{"formula": "tetragonal Ti4FeCo5", "sg": "P4/mmm", "xc": "r²SCAN", "site moments (Fe) [μB]": 3.16}
{"formula": "trigonal NaLiMoBr6", "sg": "P-31c", "xc": "r2SCAN+U+rVV10", "site moments (Mo) [μB]": 1.69}
{"formula": "cubic CuMn5Se8", "sg": "F-43m", "xc": "r²SCAN", "site moments (Cu) [μB]": -0.16}
{"formula": "triclinic Li2PuMo2O10", "sg": "P-1", "xc": "r²SCAN", "site moments (Pu) [μB]": 1.64}
{"formula": "triclinic Y2Ag2USe6", "sg": "P-1", "xc": "r2SCAN+rVV10", "site moments (U) [μB]": 2.01}
{"formula": "monoclinic CaLa2RhO6", "sg": "P2_1/c", "xc": "r²SCAN", "site moments (Rh) [μB]": 0.54}
{"formula": "trigonal CsTlUBr6", "sg": "P-31c", "xc": "r2SCAN+U", "site moments (U) [μB]": 1.97}
{"formula": "tetragonal MnAgAu", "sg": "I4mm", "xc": "r²SCAN", "site moments (Mn) [μB]": 4.16, "site moments (Au) [μB]": 0.05}